First-principles data

Crystal & Symmetry & Functional & Remark & Alloy formation enthalpy from the C2/m parent compounds CoSeBr and CoSeCl [meV/atom] \\
\hline
ordered CoSeBr0.25Cl0.75 & P1, no. 1 & DFT (LDA) & doubtful: it includes the strain energy of another functional's geometry & 2.789 \\